PBE0 run on Cs5P5Se12 (P-4) finished: calculated smallest direct gap = 3.24 eV; vs observed: optical gap 2.17 eV (approximate, absorption edge)
PET-OMAD-S (machine-learned potential) run on TaRhIr2 (P4/mmm) finished: cell volume per atom = 14.5 Å³/atom